DFT results

When MgGeBr4 (R-3m, No. 166) is calculated with rev-vdW-DF2, the volume of the conventional unit cell (hexagonal axes) is 506.2 Å³ and the number of formula units Z is 3.
When Sr2ZrPbO6 (Pmna, No. 53) is calculated with r2SCAN, the volume of the conventional unit cell is 286.6 Å³ and the number of formula units Z is 2.
We ran PBEsol on RhPd2 (I4/mmm, No. 139) and found that its volume of the conventional unit cell (6 atoms) is 85.38 Å³ and its volume per atom is 14.23 Å³.
We ran HSE06 on scandium tantalate (ScTaO4) (I-4m2, No. 119) and found that its volume of the conventional unit cell (12 atoms) is 157.5 Å³.
We ran HSE06 on Cs2In2(Te4O10)(TeO3)2 (P-1, No. 2) and found that its volume of the conventional unit cell (Z = 1) is 491.9 Å³.
When HfZr3N (Pm-3m, No. 221) is calculated with MACE-MPA-0 (machine-learned potential), the volume of the conventional unit cell (5 atoms) is 94.18 Å³.
When ScAlN2 (P4/mmm, No. 123) is calculated with r2SCAN, the volume of the conventional unit cell is 40.03 Å³ and the number of atoms in the cell is 4.
When Na2RbRhCl6 (R3, No. 146) is calculated with r2SCAN, the volume of the conventional unit cell (hexagonal axes) is 812.3 Å³ and the number of atoms in the cell is 30.
We ran r2SCAN on Nb2O5 (Pbam) and found that its volume of the conventional unit cell is 240.7 Å³ and its number of formula units Z is 2.
When Pt4S3Se4Te (Pm, No. 6) is calculated with rev-vdW-DF2, the volume of the conventional unit cell is 258.1 Å³, the number of formula units Z is 1 and the volume per atom is 21.51 Å³.
We ran optB88-vdW on tungsten disulfide (WS2) (R-3m, No. 166) and found that its volume of the conventional unit cell (hexagonal axes) is 164.9 Å³ and its number of atoms in the cell is 9.
We ran MACE-MPA-0 (machine-learned potential) on BaCa2Al (P4/mmm, No. 123) and found that its volume of the conventional unit cell is 149.8 Å³ and its number of formula units Z is 1.
When SrHI3O9 (P21/c, No. 14) is calculated with LDA, the volume of the conventional unit cell is 756.0 Å³, the number of formula units Z is 4 and the volume per atom is 13.50 Å³.
When HfRh3B (Pm-3m) is calculated with r2SCAN, the volume of the conventional unit cell is 68.75 Å³, the number of atoms in the cell is 5 and the volume per atom is 13.75 Å³.
When Ti3PdAg2 (P4/mmm, No. 123) is calculated with r²SCAN+D3(BJ)-ATM, the volume of the conventional unit cell is 98.13 Å³, the number of atoms in the cell is 6 and the volume per atom is 16.36 Å³.
When CsAgHgSe2 (I-4m2, No. 119) is calculated with PET-MAD-S 1.6 (machine-learned potential), the volume of the conventional unit cell (Z = 2) is 295.5 Å³ and the volume per atom is 29.55 Å³.
When HfMo2N3 (P-6m2) is calculated with SevenNet-l3i5 (machine-learned potential), the volume of the conventional unit cell (12 atoms) is 127.8 Å³.
When SrVSi2O7 (Cmcm, No. 63) is calculated with r²SCAN+U, the volume of the conventional unit cell is 545.2 Å³ and the number of formula units Z is 4.
We ran r2SCAN on K3GaH6 (Cmc21) and found that its volume of the conventional unit cell (40 atoms) is 698.0 Å³.
We ran r²SCAN+rVV10 on Ti3V3MoCo (Fmmm) and found that its volume of the conventional unit cell (Z = 8) is 911.4 Å³ and its volume per atom is 14.24 Å³.
We ran r²SCAN-L on CrRu (Pm-3m) and found that its volume of the conventional unit cell (2 atoms) is 26.59 Å³ and its volume per atom is 13.29 Å³.
We ran r2SCAN on dhcp lanthanum (P63/mmc, No. 194) and found that its volume of the conventional unit cell (4 atoms) is 149.1 Å³.
When LuCo3B2 (P6/mmm, No. 191) is calculated with PBE, the volume of the conventional unit cell (Z = 1) is 63.84 Å³.
We ran PBE on GaAlAsSb (P3m1, No. 156) and found that its volume of the conventional unit cell is 106.7 Å³ and its number of formula units Z is 1.